Within HSE06+SOC, electrons in TiGeO4 (space group Cmmm) is found to have a Seebeck coefficient at 300 K (doping 1e+18 per cm³) of -439 μV/K, a Seebeck coefficient at 300 K (doping 1e+19 per cm³) of -246 μV/K, a Seebeck coefficient at 300 K (doping 1e+20 per cm³) of -90 μV/K and a Seebeck coefficient at 300 K (doping 1e+21 per cm³) of -30 μV/K.

Cr4Al13Ge4 (space group F-43m) was studied in r2SCAN meta-GGA, where its volume equals 15.7 Å³ per atom.

Within DD-r2SCANH, ScHfTaO6 (space group P42nm) is found to have a theoretical smallest direct gap of 5.903 eV.

Within r2SCAN meta-GGA, Ca2YMg6 (space group P6/mmm) is found to have a states at the Fermi level of 0.78 per eV per atom.